Computed values

Q: What does an optimally tuned hybrid give for chalcopyrite BeCN2 (I-42d)?
A: The calculated energy band gap is 5.97 eV.

Task: estimate the r2SCAN result for tetragonal ZrSbAs (P4/nmm).
Answer: calculated energy band gap 0.00 eV